DFT results

[r2SCAN+rVV10] WNi3P5 [P21/m]: volume of the unit cell = 946.1 Å³, number of formula units Z = 8
[DFT (PBE)] BaRu2Rh2B4 [P-4]: volume of the unit cell = 238.3 Å³, number of formula units Z = 2
[r2SCAN meta-GGA] monoclinic FeCoPt3 [P21/m]: volume of the unit cell (10 atoms) = 139.9 Å³, volume per atom = 13.99 Å³
[r2SCAN meta-GGA] trigonal HfTiNBr2 [P3m1]: volume of the unit cell (5 atoms) = 93.55 Å³
[DFT (PBEsol)] orthorhombic zinc germanium dinitride [Pna21]: volume of the unit cell (16 atoms) = 181.0 Å³
[r2SCAN+D3(BJ)-ATM] sinoite (disilicon dinitride oxide): volume of the unit cell = 235.4 Å³, number of atoms in the cell = 20
[r2SCAN meta-GGA] trigonal Pb2(BO3)Br [P321]: volume of the unit cell = 146.4 Å³, number of formula units Z = 1
[RPBE] tetragonal TiInN2 [P4/mmm]: volume of the unit cell (4 atoms) = 47.50 Å³
[PET-OMat-S (machine-learned potential)] orthorhombic In4Al4As3PBi4 [Imm2]: volume of the unit cell = 986.3 Å³, number of formula units Z = 2, volume per atom = 30.82 Å³
[r2SCAN meta-GGA] BaZnGa2Ge [Imm2]: volume of the unit cell (10 atoms) = 220.4 Å³
[r2SCAN meta-GGA] rhombohedral CsFeF6 [R-3]: volume of the unit cell (hexagonal axes) = 398.6 Å³, number of atoms in the cell = 24, volume per atom = 16.61 Å³
[DFT (PBE)] rhombohedral Sc2BiAlO6 [R3]: volume of the unit cell (hexagonal axes) = 367.1 Å³, number of formula units Z = 3
[r2SCAN meta-GGA] tetragonal La2Co2GeSi [P4mm]: volume of the unit cell = 122.5 Å³, number of atoms in the cell = 6
[SevenNet-l3i5 (machine-learned potential)] tetragonal TaPt2Ni [I4/mmm]: volume of the unit cell = 120.1 Å³, number of atoms in the cell = 8
[DFT (PBEsol)] Cd4SSe2Te [Pmmm]: volume of the unit cell (8 atoms) = 183.1 Å³
[DFT (PBEsol)] tetragonal MnCo2Ga3 [P4/mmm]: volume of the unit cell (Z = 1) = 71.22 Å³
[DFT (PBEsol)] monoclinic Ag2CuPSe4 [C2]: volume of the unit cell = 362.5 Å³, number of atoms in the cell = 16
[r2SCAN+rVV10] monoclinic K2AuAsS4 [P21/m]: volume of the unit cell = 419.0 Å³, number of atoms in the cell = 16
[DFT (PBEsol)] Al2SnSe [I-42d]: volume of the unit cell (Z = 4) = 426.8 Å³
[r2SCAN+D3(BJ)] monoclinic N2SeS2O2 [C2/c]: volume of the unit cell = 487.1 Å³, number of atoms in the cell = 28
[r2SCAN+rVV10] monoclinic indium sulphide (In2S3) [Cm]: volume of the unit cell (Z = 2) = 227.5 Å³
[r2SCAN meta-GGA] orthorhombic CsNa4Cl5 [Immm]: volume of the unit cell (20 atoms) = 538.1 Å³
[r2SCAN+rVV10] trigonal PaU3MoRe [P3m1]: volume of the unit cell = 109.6 Å³, number of atoms in the cell = 6, volume per atom = 18.26 Å³
[r2SCAN meta-GGA] tetragonal CaTiPd2Bi2 [I-42d]: volume of the unit cell (Z = 4) = 551.0 Å³